Simulation summary

FeYbGe in C2/m / DFT (r2SCAN) / elastic constant (C11): 120 GPa / elastic constant (C12): 28.8 GPa / elastic constant (C13): 16.7 GPa / elastic constant (C22): 62.3 GPa / elastic constant (C23): 48.2 GPa / elastic constant (C33): 122 GPa
SmRbP4O12 in C2/c / DFT (r2SCAN) / elastic constant (C11): 87.8 GPa / elastic constant (C12): 1.1 GPa / elastic constant (C13): 14.0 GPa / elastic constant (C22): 61.9 GPa / elastic constant (C23): 27.5 GPa / elastic constant (C33): 94.0 GPa
AgGeF6 in P-1 / DFT (r2SCAN) / elastic constant (C24): -11.6 GPa / elastic constant (C25): 10.1 GPa / elastic constant (C26): -2.3 GPa / elastic constant (C34): 10.8 GPa / elastic constant (C35): -5.7 GPa / elastic constant (C36): -0.8 GPa
Mg3[BPO4(OH)3]2·6H2O in P-1 / r2SCAN+rVV10 / elastic constant (C44): 30.0 GPa / elastic constant (C55): 31.4 GPa / elastic constant (C66): 39.5 GPa / elastic constant (C14): -2.5 GPa / elastic constant (C15): 7.9 GPa / elastic constant (C16): -3.7 GPa
Ag5Au3S4 in P1 / DFT (r2SCAN) / elastic constant (C11): 72.4 GPa / elastic constant (C12): 46.8 GPa / elastic constant (C13): 54.9 GPa / elastic constant (C22): 50.8 GPa / elastic constant (C23): 52.5 GPa / elastic constant (C33): 71.1 GPa
zinc hexafluoroarsenate (Zn(AsF6)2) in P-1 / r2SCAN+rVV10 / elastic constant (C45): 4.0 GPa / elastic constant (C46): -0.4 GPa / elastic constant (C56): -3.3 GPa
ZrTa2Si in Cmcm / DFT (r2SCAN) / elastic constant (C11): 258 GPa / elastic constant (C12): 101 GPa / elastic constant (C13): 140 GPa / elastic constant (C22): 337 GPa / elastic constant (C23): 115 GPa / elastic constant (C33): 295 GPa
C8H20Cl4N2Pb in P2_1/c / r2SCAN+rVV10 / elastic constant (C46): -1.1 GPa
C7H3NO4Zn in Pna2_1 / r2SCAN+rVV10 / elastic constant (C44): 21.6 GPa / elastic constant (C55): 8.2 GPa / elastic constant (C66): 16.2 GPa
Na2ReBr6 in R-3 / r2SCAN+rVV10 / elastic constant (C11): 33.9 GPa / elastic constant (C12): 12.1 GPa / elastic constant (C13): 7.4 GPa / elastic constant (C33): 20.3 GPa / elastic constant (C44): 7.4 GPa / elastic constant (C14): 0.3 GPa
HgC3NH4Cl2 in P-1 / r2SCAN+rVV10 / elastic constant (C45): 2.4 GPa / elastic constant (C46): 2.3 GPa / elastic constant (C56): -0.6 GPa
Mn3TeS8 in R-3m / r2SCAN+rVV10 / elastic constant (C11): 133 GPa / elastic constant (C12): 32.1 GPa / elastic constant (C13): 13.3 GPa / elastic constant (C33): 36.3 GPa / elastic constant (C44): 7.7 GPa / elastic constant (C14): 1.9 GPa